Computed values

formula & space group & functional & total spin moment [μB/formula unit] \\
\hline
NaBa7MnMo7O32 & P-4 & r²SCAN+rVV10 & 0.00 \\